compound	symmetry	theory	result
Hg4Te3Se	I-42m	r2SCAN+rVV10	theoretical VBM–CBM gap 0.00 eV
Ru3Se5F2	P21	r2SCAN+rVV10	crystallographic density Dx 7.20 g cm⁻³; formation energy with respect to competing phases 46 meV per atom; cohesion energy 4.39 eV per atom